Calculated properties

We ran r2SCAN+DMFT at 600 K with a fixed double counting on tetragonal NbCo2 (I4/mmm) (double counting: fixed, bands: r2scan, kelvin: 600) and found that its minimum of the magnetic-ion character at the VBM and at the CBM (DMFT, 0 if gapless or if the gap is set by a wide band) is 0.00 %.
We ran PBEsol+DMFT at 600 K with a fixed double counting on cubic V3Te (Pm-3n) and found that its minimum of the magnetic-ion character at the VBM and at the CBM (DMFT, 0 if gapless or if the gap is set by a wide band) is 0.00 %.